Calculated properties

| Formula | Space group | Theory | Remark | Result |
|---|---|---|---|---|
| Mg₂P₂Se₆ | C2/m | r²SCAN+rVV10 | - | elastic modulus c11 93.7 GPa; elastic modulus c12 24.1 GPa; elastic modulus c13 5.8 GPa; elastic modulus c22 94.0 GPa; elastic modulus c23 6.1 GPa; elastic modulus c33 31.5 GPa |
| LaLuAl2O6 | P-3m1 | r2SCAN | - | direction-averaged hole mass m_h (harmonic mean) 2.008 m_e; 50th-percentile optical transition energy 10.60 eV |
| TaVI₆ | P3̄1m | r²SCAN+U+rVV10 | - | abs(C_Q) for V 0.737 MHz; highest V NQR frequency 0.158 MHz; principal EFG component V_zz at the I site 24.7 ×10²¹ V/m²; η of the EFG at I 0.91; abs(C_Q) for I 411 MHz; highest I NQR frequency 110 MHz |
| La₂Ir₂Si₂C | C2/m | r2SCAN | - | shear modulus 59.8 GPa; Young's modulus E 152 GPa; Poisson ratio 0.27; crystallographic density D_x 9.05 g/cm3; bulk modulus of elasticity 102 GPa; A_U 1.7 |
| Tl₃Nd₂NpS₆ | C2/m | r²SCAN+rVV10 | - | total mag. moment w/o 4f contribution 0.00 μB per formula unit |
| a-Ge-Se-Te (32 at.% Se and 32 at.% Te, balance Ge) | - | r²SCAN+rVV10 | a learned potential made the glass; this method failed its lab check; its conductivities tend to be low | Allen–Feldman thermal conductivity κ_AF at 300 K 0.141 W/m·K; coefficient of thermal diffusivity at 300 K 0.113 mm²/s |
| Mo₂RhPt | Pmm2 | r2SCAN | - | electron-phonon coupling strength 0.37; share of the total EPC constant due to the three lowest-frequency phonon branches 25 %; SC transition temperature (Tc) 0.18 K; T_c^aniso 0.37 K; McMillan superconducting critical temperature 0.21 K; Tc (Allen-Dynes) 0.21 K |
| SrRuRhGe2 | I-4m2 | r2SCAN | - | theoretical electronic band gap 0.00 eV |
| ThIr₂Si₂(103) | P4/nmm | r2SCAN | - | surface energy 1.80 J m-2 |
| ZnNb₂Se₄ | C2/m | r2SCAN | - | mean atoms-in-molecules (AIM) charge on Zn 0.88 e; mean atoms-in-molecules (AIM) charge on Nb 1.33 e; mean atoms-in-molecules (AIM) charge on Se -0.89 e |
| HfTa₂Nb | Immm | r2SCAN | - | intensity reflection coefficient at 450 nm 43 %; intensity reflection coefficient at 550 nm 45 %; intensity reflection coefficient at 633 nm 65 %; intensity reflection coefficient at 650 nm 68 % |
| CsBaPd6Si2 | P6/mmm | r2SCAN | - | formation energy from the elements -0.44 eV/atom |